First-principles data

We ran r2SCAN on Pt3NiGe2Si2 (Pm, no. 6) and found that its unit-cell volume (8 atoms) is 120.5 Å³ and its volume per atom is 15.06 Å³.
We ran PBEsol on yttrium cobalt phosphide (Y2Co5P2) (P4/mmm, no. 123) and found that its conventional cell volume is 121.8 Å³ and its number of formula units Z is 1.
We ran rMS-RPBEl on intermetallic HfIrPdIn (F-43m, no. 216) and found that its volume of the conventional unit cell (Z = 4) is 274.7 Å³.
When intermetallic Hf3Ru2Cu (P4/mmm, no. 123) is calculated with SevenNet-l3i5 (machine-learned potential), the unit-cell volume (Z = 1) is 103.5 Å³.